TlUOBr4 (space group #12) by HSE => computed band gap 2.7 eV
Tl4VCl6 (space group #128) by r2SCAN+U+rVV10 => computed band gap 1.9 eV